PET-MAD, on structures that it relaxed and DFT didn't predicts that a (1 0 0)-oriented antiperovskite Ti3TlN surface (remark: on the Ti2N side of (100), O next to Ti, H to N) has an energy of H2O's fragments side by side by a learned potential, which relaxed the structures of -1.79 eV.